Simulation summary

Be16PbGe8Si7P32 (space group I-4, no. 82) / r2SCANh / net magnetic moment per formula unit 0.00 μB